Computed values

With r²SCAN, we obtain for CaO (I4/mcm, #140) a volume of the conventional unit cell (16 atoms) of 294.7 Å³.
With r²SCAN, we obtain for La₂AsSe (C2/c, #15) a volume of the conventional unit cell (Z = 8) of 932.4 Å³.
With WC, we obtain for NaCrSe₂ (P3̄m1, #164) a volume of the conventional unit cell of 81.48 Å³ and a number of atoms in the cell of 4.
With PET-OMat-S (machine-learned potential), we obtain for Sn5Si3 (Cm) a volume of the conventional unit cell of 480.4 Å³, a number of atoms in the cell of 16 and a volume per atom of 30.02 Å³.
Calculations on CaPtPdGe₂ (I4̄m2, #119) with r²SCAN yield a volume of the conventional unit cell of 188.3 Å³, a number of atoms in the cell of 10 and a volume per atom of 18.83 Å³.
With HSE12s, we obtain for ZrCo₂Al (Pm3̄m, #221) (remark: doubtful) a volume of the conventional unit cell (16 atoms) of 249.3 Å³.
With r²SCAN, we obtain for Y₂PtZn (P4/mmm, #123) a volume of the conventional unit cell (Z = 1) of 87.27 Å³.
Calculations on Dy₂Si₂O₇ (C2/m, #12) with SevenNet-l3i5+D3(BJ) (machine-learned potential) yield a volume of the conventional unit cell of 288.8 Å³, a number of atoms in the cell of 22 and a volume per atom of 13.13 Å³.